DFT results

At the HSE06, as a correction to r2SCAN+rVV10 level, tetragonal Li<sub>2</sub>CdSiSe<sub>4</sub>(001) in I-42m (against: water) (remark: about 1.3 eV more on a face of like energy) shows a surface IP_HSE06 of 5.18 eV and a surface HSE06 electron affinity of 2.09 eV. At the HSE06, as a correction to r2SCAN level, monoclinic Ca<sub>2</sub>DyNbO<sub>6</sub>(010) in Pc (against: GaAs) (remark: 4f levels left out) shows a surface IP_HSE06 of 7.14 eV and a surface HSE06 electron affinity of 1.74 eV. According to HSE06, as a correction to r2SCAN+rVV10, orthorhombic ZnSnAsP(110) in I2<sub>1</sub>2<sub>1</sub>2<sub>1</sub> has a surface IP_HSE06 of 5.34 eV and a surface HSE06 electron affinity of 4.14 eV.